First-principles data

At the HSE06 level, a free-standing 2D crystal of PbFI shows a calculated band-gap energy of 3.23 eV. According to r2SCAN+rVV10, PtAu3 (R-3m, No. 166) (remark: doubtful: it includes the strain energy of another functional's geometry) has a formation energy of 0.01 eV/atom. At the PET-OMAD-S (machine-learned potential) level, Mg2Cd3S5 (I-4m2) shows a modulus of rigidity (Hill average) of 16.84 GPa, an isotropic Young's modulus in the Voigt–Reuss–Hill (VRH) scheme of 46.09 GPa, a C11 of 87.02 GPa, a C12 of 37.28 GPa, a C13 of 51.83 GPa and a C33 of 68.78 GPa. At the r2SCAN level, Ti2MoB2 (P4/mbm, No. 127) (partner: Cu(111), face: (0 0 1)) shows a r2SCAN work of adhesion to Cu(111) of 3.16 J m-2 and a r2SCAN wetting ratio with Cu(111) of 1.01. According to r2SCAN+U, K6CoF8 (R-3m) has a separation of the two highest valence bands in the VBM spin channel of 0.00 eV and an energy separation between the spin-up and spin-down valence-band maxima of 0.89 eV. At the r2SCAN level, WMo (P21/m) shows a lightness (L*) of 80, a CIE a* of 0.00, a colour coordinate b* of 1 and a chroma in the CIE L*a*b* colour space of 1. At the r2SCAN+rVV10 level, SrIn2S4 (Cccm, No. 66) (absolute temperature 600 K) shows a lattice thermal conductivity (κl) along [100] of 2.0 W/(m·K), a b-axis lattice thermal conductivity of 1.0 W/(m·K) and a c-axis phonon thermal conductivity kph of 1.1 W/(m·K). At the r2SCAN+rVV10 level, P63/mmc Mo2GaC(0001) on R-3m Th3N4(0001) shows a minimum atom–atom distance between film and substrate of 2.09 angstrom and a potential step due to the interface dipole of 1.86 eV. At the HSE06 level, RbRh(PO4)2 (C2/m, No. 12) shows a calculated minimum vertical gap between the valence and conduction bands of 1.09 eV. According to r2SCAN, K2AgMgF6 (P4/mmm, No. 123) has an electron density-of-states effective mass of 4.0 m_0, an effective density of states in the conduction band at 300 K of 2e+20 per cm³, a hole effective mass of 2.4 m_0, a m*_DOS,h of 3.3 m_0, a Nv at 300 K of 1.5e+20 per cm³ and a separation of the two highest valence bands in the VBM spin channel of 1.03 eV. According to r2SCAN, Ruddlesden–Popper Sr4Ru3O10 (Cmce, No. 64) has an interband contribution to ε2 at 0.5 eV of 13, an interband contribution to ε2 at 0.75 eV of 15, an interband contribution to ε2 at 1 eV of 1.9, an interband contribution to ε2 at 1.25 eV of 0.67, an interband contribution to ε2 at 1.5 eV of 0.85 and an interband contribution to ε2 at 2 eV of 2.5. According to PET-MAD-S 1.6 (machine-learned potential), CsH2N (Cm) (+2% biaxial strain in the (100) plane) (remark: doubtful: it relaxed to a cell whose proportions differ from the given one's by over 8%) has a frequency of the lowest Γ-point optical mode (negative values denote imaginary frequencies) of 27.04 cm⁻¹. According to r2SCAN, Mn3Al (I4/mmm, No. 139) has a net magnetization of 0.51 μB per atom. In experiments on PbSiO3 (P2/c), the formation enthalpy is -1144.9 kJ/mol, or -2.3732 eV/atom (alamosite, 298.15 K). According to PBEsol, alamosite (PbSiO3) has a formation energy of -2.22 eV/atom. According to r2SCAN, electron self-trapping in CdSb-type ZnSb (remark: no self-trapped carrier was found) has an E_trap of 0.00 eV. According to r2SCAN, K2MgPuO6 (Fm-3m, No. 225) has a K 3p PDOS per atom integrated over occupied states of 6.0, a normalized first moment of the occupied K 3p projected density of states about the VBM of -11.13 eV, a Pu 6d PDOS per atom integrated over occupied states of 1.7, a normalized first moment of the occupied Pu 6d projected density of states about the VBM of -3.13 eV, a Pu 5f PDOS per atom integrated over occupied states of 4.7 and a normalized first moment of the occupied Pu 5f projected density of states about the VBM of -2.33 eV. According to OFR2, Ba4GeP (P4/mmm) (+1.8% shear strain between [110] and [001]) has a calculated band-gap energy of 0.00 eV. At the r2SCAN shifted to the HSE06 gap level, BaTcO4Cl (C2/m, No. 12) shows a refractive index in the long-wavelength limit of 1.83, an ion-clamped dielectric constant of 3.37, a refractive index at 589 nm of 1.90, a birefringence in the long-wavelength limit of 0.073, an optical anisotropy Δn (589 nm) of 0.084 and an Abbe number of 16. According to r2SCAN+rVV10 with HSE06 band edges, antisite Se on the Zn sublattice in ordered Mg0.5Zn0.5Se (Pmn21, No. 31) has a (2+/1+) thermodynamic transition level above the valence band edge of 0.34 eV, a (2+/1+) thermodynamic transition level below the conduction band edge of 2.64 eV, a (1+/0) thermodynamic transition level above the valence band edge of 0.79 eV, a (1+/0) thermodynamic transition level below the conduction band edge of 2.19 eV, a (0/1-) thermodynamic transition level above the valence band edge of 2.04 eV and a (0/1-) thermodynamic transition level below the conduction band edge of 0.94 eV. According to r2SCAN+rVV10, the (110) facet of Ba2SnS4 (P21/c, No. 14) (Ba-terminated, with S beneath) has a half the trace of the surface stress tensor (tensile positive) of 0.3 N/m. At the r2SCAN level, Ba2GeO4 (Pnma, No. 62) (remark: without LO-TO splitting) shows a highest-frequency Γ mode without LO–TO splitting of 722 cm⁻¹. According to r2SCAN, Sc4Ni3 (C2/m) has an orbital-resolved DOS at EF for Sc 3d (eV⁻¹ per Sc atom) of 0.67 and an orbital-resolved DOS at EF for Ni 3d (eV⁻¹ per Ni atom) of 0.20. At the r2SCAN level, ordered BaCd0.5Zn0.5OSe (P3m1, No. 156) shows a Ba 5p PDOS per atom integrated over occupied states of 5.9, a normalized first moment of the occupied Ba 5p projected density of states about the VBM of -10.97 eV, a Cd 4d PDOS per atom integrated over occupied states of 10, a normalized first moment of the occupied Cd 4d projected density of states about the VBM of -7.35 eV, a Zn 3d PDOS per atom integrated over occupied states of 10 and a normalized first moment of the occupied Zn 3d projected density of states about the VBM of -5.67 eV. At the r2SCAN level, K2NbAsO6 (Fm-3m) shows a V/N of 11.4 Å3/atom.